DFT results

| crystal | space group | method | remark | result |
|---|---|---|---|---|
| MnFeGa2F10 | C2/m | DFT (PBE) | - | cell volume (Z = 2) 377.5 Å³ |
| Ti2MoAl2 | C2/m | r²SCAN+SOC | - | cell volume 158.9 Å³; number of formula units Z 2 |
| SiI₄ (tetraiodosilane) | Pa3̄, no. 205 | DFT (PBEsol) | - | cell volume (40 atoms) 1697 Å³ |
| In₆PAs₄Sb | Pmm2, no. 25 | OFR2 | - | cell volume (12 atoms) 343.0 Å³; volume per atom 28.58 Å³ |
| RhCu5 | Cmmm | PET-OMat-S (machine-learned potential) | - | cell volume (Z = 2) 147.3 Å³; volume per atom 12.28 Å³ |
| NbCo₂CdP₃ | P4/nmm, no. 129 | r²SCAN+rVV10 | - | cell volume 204.5 Å³; number of formula units Z 2 |
| In4P2AsSb | P3m1 | PET-OMAD-S (machine-learned potential) | - | cell volume 225.9 Å³; number of formula units Z 1 |
| monoclinic digallium triselenide | - | DFT (PBE) | - | cell volume (20 atoms) 530.9 Å³ |
| InGa₅Se₄S₂ | Cm, no. 8 | PET-OMat-S+D3(BJ) (machine-learned potential) | - | cell volume (24 atoms) 583.5 Å³ |
| MnAlB | C2/m, no. 12 | r²SCAN+rVV10 | - | cell volume (12 atoms) 122.8 Å³ |
| spinel cadmium gallate | Fd3̄m, no. 227 | PET-OMat-S (machine-learned potential) | - | cell volume (56 atoms) 671.5 Å³ |
| LiPt₇ | Fm3̄m, no. 225 | DFT (r2SCAN) | - | cell volume (32 atoms) 473.6 Å³; volume per atom 14.80 Å³ |
| HI (hydrogen iodide) | Pnma, no. 62 | BEEF-vdW | - | cell volume (8 atoms) 294.8 Å³ |
| Mn₂Ga₂Si | P3̄m1, no. 164 | DFT (r2SCAN) | - | cell volume (5 atoms) 72.30 Å³; volume per atom 14.46 Å³ |
| SnGe₅ | C2/m, no. 12 | SevenNet-0 (machine-learned potential) | - | cell volume (Z = 4) 619.6 Å³ |
| Li2Ca2Mg2Sn2Te7 | R-3m | DFT (r2SCAN) | - | cell volume (hexagonal axes) 1305 Å³; number of atoms in the cell 45; volume per atom 28.99 Å³ |
| S (sulphur) | P3₂21, no. 154 | HSE06+D3 | - | cell volume (9 atoms) 241.6 Å³ |
| Pd₃HgH | Pm3̄m, no. 221 | DFT (r2SCAN) | - | cell volume 66.80 Å³; number of formula units Z 1 |
| VNbMoMn | P4₂/mmc, no. 131 | SevenNet-l3i5 (machine-learned potential) | - | cell volume 117.5 Å³; number of atoms in the cell 8 |
| WP (tungsten phosphide) | F4̄3m, no. 216 | DFT (PBE) | - | cell volume 159.3 Å³; number of atoms in the cell 8; volume per atom 19.92 Å³ |
| B2 W₀.₅Mo₀.₅ | Pm3̄m, no. 221 | DFT (PBEsol) | - | cell volume 30.96 Å³; number of atoms in the cell 2 |
| ordered MnAl₁.₅In₀.₅ | Fmmm, no. 69 | DFT (PBEsol) | - | cell volume 399.8 Å³; number of atoms in the cell 24 |
| La2PdCuGe6 | P4mm | DFT (r2SCAN) | - | cell volume 199.6 Å³; number of formula units Z 1 |
| Sr₂LaTaO₆ | C2/m, no. 12 | DFT (r2SCAN) | - | cell volume (Z = 2) 304.3 Å³; volume per atom 15.22 Å³ |
| 2H-tungsten telluride | - | LDA+SOC | - | cell volume 144.6 Å³; number of formula units Z 2 |
| CaRuO₄ | I4₁/a, no. 88 | SevenNet-0 (machine-learned potential) | not the ground state | cell volume 322.6 Å³; number of formula units Z 4 |
| LiPtAl₂ | Fm3̄m, no. 225 | DFT (PBE) | - | cell volume (16 atoms) 225.8 Å³ |
| Ba₃SrLi₃AgAs₄ | Cm, no. 8 | DFT (r2SCAN) | - | cell volume (Z = 2) 639.1 Å³ |
| Zr₂HIBr₅ | Cm, no. 8 | optB86b-vdW | - | cell volume 506.5 Å³; number of atoms in the cell 18 |
| Rh₂ZnTe | I4/mmm, no. 139 | DFT (r2SCAN) | - | cell volume (8 atoms) 125.0 Å³ |
| Tl2Ag2CdF6 | C2/m | DFT (r2SCAN) | - | cell volume (Z = 2) 396.2 Å³ |
| D03-ordered triiron aluminide | - | MACE-MPA-0 (machine-learned potential) | - | cell volume 193.0 Å³; number of atoms in the cell 16 |